Simulation summary

FrSr(BH4)3 (P21212) / hybrid DFT (HSE06) / calculated least direct gap 7.03 eV / calculated band gap with spin-orbit coupling 7.01 eV / calculated least direct gap with spin-orbit coupling 7.01 eV
RbNaS (No. 129), T = 300 K / r2SCAN+rVV10 / frequency below which heat is carried (50%) 39 cm-1 / frequency below which heat is carried (90%) 158 cm-1
CdSb-type zinc monoantimonide / DFT (r2SCAN) / mean phonon frequency (Zn) 122 cm-1 / mean phonon frequency (Sb) 119 cm-1
Li8N2Te (No. 109), C_N defect / r2SCAN with HSE06 band edges / transition level above valence band (+1/0) 0.77 eV / transition level below conduction band (+1/0) 2.62 eV / transition level above valence band (0/-1) 1.96 eV / transition level below conduction band (0/-1) 1.43 eV